tetragonal MgIr2CoC [P4/mmm, no. 123] by hybrid DFT (HSE06) (remark: doubtful; another spin order may be lower) => net magnetic moment 1.85 μB/formula unit